According to r2SCAN + spin-orbit coupling, mobile electrons in black zinc diphosphide (remark: The undoped crystal's own electrons and holes change the coefficient by 10 μV/K or more up to 10¹⁸ per cm³ at 900 K, and the second set's often at heavier doping and lower temperature too. Those values hang on the gap, and on giving electrons and holes the same relaxation time. r2SCAN usually makes a gap too narrow. HSE06 gives these bands a gap of 1.45 eV) has a Seebeck coefficient at 300 K (doping 1e+18 per cm³) of -442 μV/K, a Seebeck coefficient at 300 K (doping 1e+19 per cm³) of -262 μV/K, a Seebeck coefficient at 300 K (doping 1e+20 per cm³) of -154 μV/K and a Seebeck coefficient at 300 K (doping 1e+21 per cm³) of -45 μV/K.